{"compound": "spinel V2LiO4", "method": "DFT (r2SCAN)", "E above hull [meV atom⁻¹]": 12, "E_coh per atom [eV per atom]": 5.80, "electronic DOS g(EF) [per eV per atom]": 0.15, "bare electronic specific heat coefficient γ [mJ/(mol K²)]": 2.38, "ρ [g/cm3]": 4.15, "experiment": "Sommerfeld coefficient = 420 mJ/(mol K²) (spinel)"}
{"compound": "monoclinic barium silver thallium iodide (Ba4AgTlI2)", "space_group": "P2/m, #10", "method": "r²SCAN+rVV10", "E above hull [meV atom⁻¹]": 61, "E_coh per atom [eV per atom]": 3.13, "electronic DOS g(EF) [per eV per atom]": 0.54, "bare electronic specific heat coefficient γ [mJ/(mol K²)]": 10.16, "ρ [g/cm3]": 5.31, "E_form (SOC) [eV per atom]": -0.983}
{"compound": "hexagonal Ce8CoGa3 intermetallic", "space_group": "P6_3mc, #186", "method": "DFT (r2SCAN)", "E above hull [meV atom⁻¹]": 31, "E_coh per atom [eV per atom]": 4.09, "electronic DOS g(EF) [per eV per atom]": 1.38, "bare electronic specific heat coefficient γ [mJ/(mol K²)]": 39.0, "ρ [g/cm3]": 7.72}
{"compound": "Lu5Ge3", "space_group": "P63/mcm", "method": "DFT (r2SCAN)", "E above hull [meV atom⁻¹]": 0.0, "E_coh per atom [eV per atom]": 5.03, "electronic DOS g(EF) [per eV per atom]": 0.43, "bare electronic specific heat coefficient γ [mJ/(mol K²)]": 8.16, "ρ [g/cm3]": 9.97}
{"compound": "Ti2ZnAl", "space_group": "P4/mmm", "method": "DFT (r2SCAN)", "E above hull [meV atom⁻¹]": 0.0, "E_coh per atom [eV per atom]": 3.97, "electronic DOS g(EF) [per eV per atom]": 0.28, "bare electronic specific heat coefficient γ [mJ/(mol K²)]": 2.64, "ρ [g/cm3]": 4.94}
{"compound": "tetragonal Ca5Cu2Ag intermetallic", "space_group": "I4/mcm, #140", "method": "DFT (r2SCAN)", "E above hull [meV atom⁻¹]": 0.0, "E_coh per atom [eV per atom]": 2.78, "electronic DOS g(EF) [per eV per atom]": 0.56, "bare electronic specific heat coefficient γ [mJ/(mol K²)]": 10.56, "ρ [g/cm3]": 3.26}
{"compound": "tetragonal magnesium palladium platinum antimonide (MgPd4PtSb)", "space_group": "P4/mmm, #123", "method": "DFT (r2SCAN)", "E above hull [meV atom⁻¹]": 12, "E_coh per atom [eV per atom]": 4.28, "electronic DOS g(EF) [per eV per atom]": 0.27, "bare electronic specific heat coefficient γ [mJ/(mol K²)]": 4.55, "ρ [g/cm3]": 10.79, "E_form (SOC) [eV per atom]": -0.507}
{"compound": "tetragonal BaPdGa6 intermetallic", "space_group": "P4/mmm, #123", "method": "DFT (r2SCAN)", "E above hull [meV atom⁻¹]": 0.0, "E_coh per atom [eV per atom]": 3.40, "electronic DOS g(EF) [per eV per atom]": 0.29, "bare electronic specific heat coefficient γ [mJ/(mol K²)]": 5.44, "ρ [g/cm3]": 6.80}
{"compound": "tetragonal Ca2MgAu7 intermetallic", "space_group": "P-4m2, #115", "method": "DFT (r2SCAN)", "E above hull [meV atom⁻¹]": 66, "E_coh per atom [eV per atom]": 3.55, "electronic DOS g(EF) [per eV per atom]": 0.35, "bare electronic specific heat coefficient γ [mJ/(mol K²)]": 8.3, "ρ [g/cm3]": 11.61, "E_form (SOC) [eV per atom]": -0.568}
{"compound": "monoclinic La3Au8Ga3 intermetallic", "space_group": "C2/m, #12", "method": "DFT (r2SCAN)", "E above hull [meV atom⁻¹]": 23, "E_coh per atom [eV per atom]": 4.13, "electronic DOS g(EF) [per eV per atom]": 0.46, "bare electronic specific heat coefficient γ [mJ/(mol K²)]": 15.3, "ρ [g/cm3]": 12.35, "E_form (SOC) [eV per atom]": -0.745}
{"compound": "tetragonal YTiGa intermetallic", "space_group": "P4/nmm, #129", "method": "DFT (r2SCAN)", "E above hull [meV atom⁻¹]": 17, "E_coh per atom [eV per atom]": 4.38, "electronic DOS g(EF) [per eV per atom]": 0.61, "bare electronic specific heat coefficient γ [mJ/(mol K²)]": 4.32, "ρ [g/cm3]": 5.24}
{"compound": "tetragonal NbRhAuZn intermetallic", "space_group": "P4mm, #99", "method": "DFT (r2SCAN)", "E above hull [meV atom⁻¹]": 25, "E_coh per atom [eV per atom]": 4.57, "electronic DOS g(EF) [per eV per atom]": 0.41, "bare electronic specific heat coefficient γ [mJ/(mol K²)]": 3.84, "ρ [g/cm3]": 12.29, "E_form (SOC) [eV per atom]": -0.386}
{"compound": "La2Zn", "space_group": "C2/m", "method": "DFT (r2SCAN)", "E above hull [meV atom⁻¹]": 57, "E_coh per atom [eV per atom]": 3.30, "electronic DOS g(EF) [per eV per atom]": 0.92, "bare electronic specific heat coefficient γ [mJ/(mol K²)]": 6.54, "ρ [g/cm3]": 6.32}
{"compound": "NiPtAl", "space_group": "I4mm", "method": "DFT (r2SCAN)", "E above hull [meV atom⁻¹]": 112, "E_coh per atom [eV per atom]": 5.29, "electronic DOS g(EF) [per eV per atom]": 0.42, "bare electronic specific heat coefficient γ [mJ/(mol K²)]": 2.94, "ρ [g/cm3]": 12.05, "E_form (SOC) [eV per atom]": -0.637}
{"compound": "orthorhombic RhInSn2 intermetallic", "space_group": "Cmcm, #63", "method": "DFT (r2SCAN)", "E above hull [meV atom⁻¹]": 127, "E_coh per atom [eV per atom]": 3.84, "electronic DOS g(EF) [per eV per atom]": 0.36, "bare electronic specific heat coefficient γ [mJ/(mol K²)]": 3.44, "ρ [g/cm3]": 8.78, "E_form (SOC) [eV per atom]": -0.247}
{"compound": "hexagonal lanthanum rhodium gallium silicide (La3RhGa3Si2)", "space_group": "P-62m, #189", "method": "DFT (r2SCAN)", "E above hull [meV atom⁻¹]": 158, "E_coh per atom [eV per atom]": 4.66, "electronic DOS g(EF) [per eV per atom]": 0.34, "bare electronic specific heat coefficient γ [mJ/(mol K²)]": 7.20, "ρ [g/cm3]": 6.60}
{"compound": "orthorhombic strontium europium niobium oxide (SrEuNb4O12)", "space_group": "Amm2, #38", "method": "DFT (r2SCAN)", "E above hull [meV atom⁻¹]": 77, "E_coh per atom [eV per atom]": 6.60, "electronic DOS g(EF) [per eV per atom]": 0.27, "bare electronic specific heat coefficient γ [mJ/(mol K²)]": 11.3, "ρ [g/cm3]": 5.43}
{"compound": "Ba3Pt4In2", "space_group": "C2/m", "method": "DFT (r2SCAN)", "E above hull [meV atom⁻¹]": 55, "E_coh per atom [eV per atom]": 4.54, "electronic DOS g(EF) [per eV per atom]": 0.34, "bare electronic specific heat coefficient γ [mJ/(mol K²)]": 7.20, "ρ [g/cm3]": 9.82, "E_form (SOC) [eV per atom]": -0.757}
{"compound": "cubic chromium carbide (Cr23C6)", "space_group": "Fm-3m, #225", "method": "DFT (r2SCAN)", "E above hull [meV atom⁻¹]": 95, "E_coh per atom [eV per atom]": 4.25, "electronic DOS g(EF) [per eV per atom]": 0.51, "bare electronic specific heat coefficient γ [mJ/(mol K²)]": 34.8, "ρ [g/cm3]": 6.85, "experiment": "cohesive energy = 5.02 eV per atom (cubic, atomization energy from thermochemical data at 298 K), density = 6.954 g/cm³ (D8_4, calculated from X-ray cell)"}
{"compound": "trigonal calcium ytterbium selenide (Ca2YbSe3)", "space_group": "P-3m1, #164", "method": "r²SCAN+rVV10", "E above hull [meV atom⁻¹]": 6, "E_coh per atom [eV per atom]": 4.78, "electronic DOS g(EF) [per eV per atom]": 0.30, "bare electronic specific heat coefficient γ [mJ/(mol K²)]": 4.26, "ρ [g/cm3]": 5.36, "E_form (SOC) [eV per atom]": -2.306}
{"compound": "orthorhombic Mg3Ga11 intermetallic", "space_group": "Immm, #71", "method": "DFT (r2SCAN)", "E above hull [meV atom⁻¹]": 87, "E_coh per atom [eV per atom]": 2.61, "electronic DOS g(EF) [per eV per atom]": 0.33, "bare electronic specific heat coefficient γ [mJ/(mol K²)]": 10.9, "ρ [g/cm3]": 5.41}
{"compound": "tetragonal MoRh6Sn intermetallic", "space_group": "P4/mmm, #123", "method": "DFT (r2SCAN)", "E above hull [meV atom⁻¹]": 0.0, "E_coh per atom [eV per atom]": 5.50, "electronic DOS g(EF) [per eV per atom]": 0.54, "bare electronic specific heat coefficient γ [mJ/(mol K²)]": 10.24, "ρ [g/cm3]": 11.87, "E_form (SOC) [eV per atom]": -0.300}
{"compound": "orthorhombic Sc6Rh5Pt intermetallic", "space_group": "Cmmm, #65", "method": "DFT (r2SCAN)", "E above hull [meV atom⁻¹]": 8, "E_coh per atom [eV per atom]": 5.86, "electronic DOS g(EF) [per eV per atom]": 0.43, "bare electronic specific heat coefficient γ [mJ/(mol K²)]": 12.2, "ρ [g/cm3]": 8.10, "E_form (SOC) [eV per atom]": -1.101}
{"compound": "monoclinic La4Cu2Au5 intermetallic", "space_group": "P2/m, #10", "method": "DFT (r2SCAN)", "E above hull [meV atom⁻¹]": 49, "E_coh per atom [eV per atom]": 4.39, "electronic DOS g(EF) [per eV per atom]": 0.71, "bare electronic specific heat coefficient γ [mJ/(mol K²)]": 18.5, "ρ [g/cm3]": 10.39, "E_form (SOC) [eV per atom]": -0.708}